We ran r²SCANh on Zn15CaSi8O32 in P1 and found that its net moment per formula unit is 0.00 μB.

We ran r2SCAN on Au4Fe in I4/m and found that its total spin moment per formula unit is 0.00 μB.

When Mg2GeSiN4 in I-4 is calculated with r2SCAN, the total magnetic moment is 0.00 μB/formula unit.

When BiTiNbO6 in Pna21 is calculated with r²SCAN+rVV10, the magnetic moment is 0.00 μB per formula unit.

When Ta3CaS6 in P6_3/mcm is calculated with r2SCAN, the net moment is 0.00 μB/formula unit.

When Nb4Ta2Si3 in I4/mcm is calculated with PBE, the total spin moment per formula unit is 0.00 μB.

When Cs5BiHfO3 in P21/m is calculated with r²SCAN+rVV10, the net magnetic moment is 0.00 μB/formula unit.

We ran r²SCAN+D3(BJ)-ATM on AuPtRuV in Pmmm (remark: doubtful) and found that its net moment per formula unit is 0.31 μB.

We ran r2SCAN on AlGaMo in I4_1/amd and found that its total magnetic moment per formula unit is 0.00 Bohr magnetons.

When Sn2PbHg3NaK5 in Ama2 is calculated with r²SCAN+rVV10, the net moment is 0.00 μB/formula unit.

We ran r²SCAN+U on SnNi2BiO6 in R3 and found that its total spin moment per formula unit is 0.00 μB.

When AlScMgO4 in R3m is calculated with r2SCAN, the total spin moment is 0.00 μB per formula unit.

When InSbSe in P2/m is calculated with r²SCAN+rVV10, the magnetic moment per formula unit is 0.00 μB.

When ScBi2K2CsO6 in P-3 is calculated with r2SCAN, the total magnetic moment per formula unit is 0.00 μB.

We ran r2SCAN on Cu2Ni3Ir in P-3m1 (remark: another spin order may be lower) and found that its total spin moment is 3.06 μB per formula unit.

We ran r²SCAN+rVV10 on InBi6GdGe4Te15 in P3 (remark: the magnetic order is undecided) and found that its net magnetic moment is 7.00 μB per formula unit.

We ran r²SCAN+U on WNaK2F6 in Fm-3m (remark: the magnetic order is undecided) and found that its total spin moment is 3.0 μB per formula unit.

We ran PBE on delta-Al3Ni2 in P-3m1 and found that its total magnetic moment is 0.00 μB per formula unit.

When CeLaO2I2 in P4mm is calculated with r²SCAN+rVV10, the total magnetic moment is 1.00 μB per formula unit.

We ran r²SCAN+U+rVV10 on CoLu6I12 in R-3 and found that its total spin moment per formula unit is 0.00 μB.

When VTi2HfO8 in P2/m is calculated with r²SCAN+rVV10 (remark: another spin order may be lower), the total magnetic moment is 1.00 μB per formula unit.

We ran rev-vdW-DF2 on Y2NBrF in P-3m1 and found that its magnetic moment is 0.00 μB/formula unit.

When AlPdGd in P-62m is calculated with r2SCAN, the total magnetic moment per formula unit is 7.44 μB.

When Sr3Ce(CO3)3(PO4) in R3m is calculated with r²SCAN+U, the total spin moment is 1.00 μB/formula unit.